r2SCAN+U+rVV10 gives CsMoCl₆ (space group R3m, rhombohedral) an average electron effective mass of 5.10 m_0.